First-principles data

monoclinic Ca2Ti2SnO8 (C2/m, No. 12) was studied in HSE06+BSE, where its lowest direct exciton binding energy equals 1.345 eV, its energy of the first bright exciton equals 3.702 eV and its refractive index at 589 nm including excitonic effects equals 2.081.
Ag3VS4 (C2/c) was studied in r²SCAN, where its energy separation ΔE to the next valence band equals 0.16 eV.
triclinic SbPS (P1, No. 1) was studied in r2SCAN+rVV10, where its 11 component of the elastic stiffness tensor in Voigt notation equals 29.1 GPa, its 12 component of the elastic stiffness tensor in Voigt notation equals 4.8 GPa, its 13 component of the elastic stiffness tensor in Voigt notation equals 21.6 GPa, its 22 component of the elastic stiffness tensor in Voigt notation equals 29.2 GPa, its 23 component of the elastic stiffness tensor in Voigt notation equals 14.5 GPa and its 33 component of the elastic stiffness tensor in Voigt notation equals 77.3 GPa.
Within r²SCAN, orthorhombic HfFeB2 (Pnma, No. 62) is found to have a compression modulus of 211 GPa.
RaAl2O4 (P6322) was studied in r²SCAN, where its V/N equals 15 Å³ per atom.
A dilute Y solute on Al's site in Al8C3N4 (R-3m) was studied in r²SCAN, where its solution enthalpy at the solid solubility limit equals 1.74 eV and its relaxation volume ΔV_rel equals 12.8 Å³ per solute atom.
Within r2SCAN shifted to the HSE06 gap, monoclinic CsCoHfS3 (P21/m, No. 11) is found to have a n(0) of 2.60, an ε_inf of 6.74, a refractive index n (λ = 589 nm) of 2.64, a Δn (long-wavelength limit) of 0.540, an optical anisotropy Δn (589 nm) of 0.577 and a direct absorption edge (α = 1 μm⁻¹) of 1.36 eV.
Within PBEsol, hexagonal Mg2ZnBN3 (P63/mmc, No. 194) is found to have a lowest zone-center optical phonon frequency (negative if imaginary) of 26.59 1/cm.
Within r2SCAN+rVV10, a P-3m1 Ti2O(10-10)/Pmn21 Cu2HgSiSe4(010) stack is found to have a shortest film–substrate distance of 2.40 Å and an interfacial dipole of -0.674 eV.
fluorite-type LaH2 (Fm-3m) was studied in PBEsol, where its DOS within ~0.2 eV of EF equals 0.315 states/eV per atom, its average vF equals 5.114 10⁵ m/s, its isotropic shear modulus μ (Hill approximation) equals 32.94 GPa, its VRH Young's modulus equals 84.92 GPa, its c11 equals 92.20 GPa and its c12 equals 54.39 GPa.
The Ag 3d core level of AgSnO(AsO4) (C2/c) (reference: silver, in space group 225) was studied in r²SCAN, where its VBM-referenced binding energy (BE) equals 366.62 eV, its chemical shift of the core level equals -1.68 eV, its ΔBE (initial-state contribution) equals -3.68 eV and its final-state contribution to the core-level shift equals 2.00 eV.
Within HSE06, orthorhombic Cs2ScGaS4 (Fddd, No. 70) is found to have a calculated minimum direct band gap of 3.89 eV and a calculated SOC-corrected band gap of 3.89 eV.
Within HSE06, monoclinic Ca2Pd(PO4)2 (C2/m, No. 12) is found to have an ε_inf of 2.92, a refraction index of 1.71, a birefringence Δn of 0.136, a sub-bandgap reflectance of 0.069 and an electronic polarisability of 15.9 Å³ per formula unit.
Within r2SCAN with HSE06 band edges, interstitial O (O_i) in rhombohedral Sc6WO12 (R-3, No. 148) is found to have a number of unpaired spins in charge state +2 of 0.00, a number of unpaired spins in charge state +1 of 1, a number of unpaired spins in charge state 0 of 0.00 and a number of unpaired spins in charge state -2 of 0.00.
triclinic AuAsSe4 (P-1, No. 2) was studied in r2SCAN+rVV10, where its 24 component of the elastic stiffness tensor in Voigt notation equals 7.5 GPa, its 25 component of the elastic stiffness tensor in Voigt notation equals -8.0 GPa, its 26 component of the elastic stiffness tensor in Voigt notation equals -9.5 GPa, its 34 component of the elastic stiffness tensor in Voigt notation equals 6.2 GPa, its 35 component of the elastic stiffness tensor in Voigt notation equals -11.0 GPa and its 36 component of the elastic stiffness tensor in Voigt notation equals -11.8 GPa.
Cu5Au5Zn2 (C2/m) was studied in r²SCAN, where its real part ε1 of the complex permittivity for 633 nm light equals -13 and its ε″(633 nm) equals 6.1.
Within r²SCAN, the (11-20) surface plane of hexagonal HfIrGe (P63mc, No. 186) (10.6 Å thick layer) (remark: doubtful: the cells may differ in a second way, such as a distortion that only some of them made, so their differences needn't come from the stated change) is found to have an E_surf of 1.5 J/m².
A neutral N interstitial in Fe6GaGe (P-6m2) (24-atom cell) was studied in AM05, where its DOS within ~0.4 eV of EF equals 0.882 states/eV per atom, its spin polarization near EF equals -30.07 %, its cell spin magnetic moment equals 36.67 Bohr magnetons and its largest local spin magnetic moment μ_spin equals 2.244 Bohr magnetons.
Within r²SCAN, rhombohedral Na6OBr4 (R-3c, No. 167) is found to have an O 2p electron count per atom (filled states) of 5.5, an occupied O 2p band centre relative to the VBM of -0.33 eV, a Br 4p electron count per atom (filled states) of 5.7 and an occupied Br 4p band centre relative to the VBM of -3.15 eV.
Within PBEsol+DMFT, C6H16I2N2Pd (C2/c) is found to have a largest local d moment surviving at long times in the paramagnet of 0.023 Bohr magnetons and a max. d-shell μ_inst of 0.801 Bohr magnetons.
trigonal KAg3ZnC6N6 (P312, No. 149) (in the KAg3CdC6N6 lattice) was studied in HLE16, where its conduction-band effective mass equals 1.79 m_0.
cubic Y4NiAl (F-43m, No. 216) was studied in r²SCAN, where its λ at the reflectance dip equals 670 nm and its reflectance at the local minimum of the reflection spectrum equals 52 %.
CrNbN (P4/nmm) was studied in r²SCAN, where its average interband contribution to Im(ε) in the 800–2500 nm range equals 20.
Within r2SCAN+rVV10, a neutral vacant Ca site (Va_Ca) in anti-Ruddlesden-Popper Ca4Sb2O (I4/mmm, No. 139) (Wyckoff 4c, x = 0, y = 0.5, z = 0, calcium-rich) is found to have a defect formation enthalpy ΔHf of 3.7 eV.
rhombohedral Ba2Hf7O16 (R-3, No. 148) (temp. 300 K) was studied in r²SCAN, where its κL along a in a single 100 nm grain equals 3.0 W/m·K, its lattice thermal conductivity along the b axis within a single 100 nm grain equals 3.0 W/m·K and its c-axis lattice thermal conductivity of a single 100 nm grain equals 3.8 W/m·K.
Within r2SCAN with spin–orbit coupling, electrons in CaHgO2 (R-3m) is found to have a maximum S²σ/τ at 300 K of 24 ×10¹⁰ W/(m K² s), a maximum S²σ/τ at 600 K of 57 ×10¹⁰ W/(m K² s) and a maximum S²σ/τ at 900 K of 84 ×10¹⁰ W/(m K² s).
Within r²SCAN, monoclinic Ca11Al14O32 (C2, No. 5) is found to have an ε_inf of 2.55, an ionic contribution to the dielectric constant of 3.56, a refraction index of 1.60, a birefringence Δn of 0.010, a sub-bandgap reflectance of 0.053 and an electronic polarisability of 70.3 Å³ per formula unit.
Within MACE-MPA-0 (machine-learned potential), hexagonal KBeAs (P-6m2, No. 187) is found to have a c44 of 16.49 GPa, a Poisson's ratio νH in the Hill approximation of 0.230, an isotropic aggregate VP of 5.233 km s⁻¹, a vt (polycrystal) of 3.100 km s⁻¹ and a ΘD (elastic) of 357.0 K.
Within r²SCAN, monazite-type strontium chromate is found to have an electron effective mass along c of 7.4 m_0, an effective mass of electrons along the crystallographic b axis of 9.5 m_0 and an effective electron mass along a* of 14 m_0.
Within MS-PBEl, trigonal vanadium diselenide (P-3m1, No. 164) (AFM stacking of FM (10-11) layers) (remark: doubtful) is found to have a total magnetic moment per atom of 0.0 Bohr magnetons per atom.
Within r2SCAN+rVV10, triclinic CuGaCOCl4 (P-1, No. 2) is found to have an energy above the hull (EAH) of 75 meV atom⁻¹, an energy of cohesion of 3.92 eV atom⁻¹ and a ρ of 2.77 g/cc.
hexagonal yttrium indium oxide (P63cm, No. 185) was studied in r²SCAN, where its explicit (electron-phonon) part of the temperature derivative of the energy gap at 300 K equals -0.59 meV/K, its band gap ZPR at fixed lattice parameters equals -383 meV and its explicit electron-phonon contribution to the Eg shift at 300 K (zero-point plus thermal) equals -473 meV.